First-principles data

Crystal; Space group; System; Method; Result
Sn3Pd12Ti; #123; -; r2SCAN meta-GGA; "⟨V_Bader⟩(Ti) 9.6 Å3; ⟨V_Bader⟩(Pd) 16.2 Å3; ⟨V_Bader⟩(Sn) 15.5 Å3"
BaCa2Bi2; P-3m1; holes; HSE06+SOC; "S at carrier concentration 1e+18 cm⁻³ and T = 300 K 429 μV/K; S at carrier concentration 1e+19 cm⁻³ and T = 300 K 244 μV/K; S at carrier concentration 1e+20 cm⁻³ and T = 300 K 113 μV/K; S at carrier concentration 1e+21 cm⁻³ and T = 300 K 64 μV/K"
BaGaBi; P63mc; -; r²SCAN+rVV10; "interband ε_2 at 3 eV 18; interband ε_2 at 5 eV 6.5"
ZrRhGa; Pnma; -; r2SCAN meta-GGA; theoretical bandgap 0.00 eV